Calculated properties

Crystal  Space group  Theory  Result
PbFeO2F  Imma  r2SCAN meta-GGA  unit cell volume 253.2 Å³; number of formula units Z 4
LiCuCl4  P21/c  r²SCAN+U+rVV10  unit cell volume 242.9 Å³; number of atoms in the cell 12; volume per atom 20.24 Å³
Pd2CuIn  P-6m2  PET-MAD-S 1.6 (machine-learned potential)  unit cell volume 71.38 Å³; number of formula units Z 1
TiIrRhIn  I-4m2  HSE06 hybrid DFT  unit cell volume 123.5 Å³; number of atoms in the cell 8
Ca2RhCuGa  Imm2  r²SCAN+SOC  unit cell volume 205.2 Å³; number of atoms in the cell 10
FeCo2PtN  P4/mmm  TM  unit cell volume (5 atoms) 54.33 Å³; volume per atom 10.87 Å³
Mg4Zn3Se5Te2  R3m  SevenNet-l3i5 (machine-learned potential)  unit cell volume (hexagonal axes) 912.4 Å³; number of formula units Z 3; volume per atom 21.72 Å³
LiNiO2  C2/m  r2SCAN meta-GGA  unit cell volume 66.24 Å³; number of atoms in the cell 8
Na4IrO4  I4/m  r2SCAN meta-GGA  unit cell volume (Z = 2) 237.4 Å³; volume per atom 13.19 Å³
Co3PtSi4  R3  MACE-MPA-0 (machine-learned potential)  unit cell volume (hexagonal axes, 24 atoms) 280.9 Å³; volume per atom 11.70 Å³
GaSb  -  PET-MAD-S 1.6 (machine-learned potential)  unit cell volume 231.3 Å³; number of formula units Z 4; volume per atom 28.91 Å³
Ag2SiF6  P-3m1  r²SCAN+rVV10  unit cell volume 104.0 Å³; number of formula units Z 1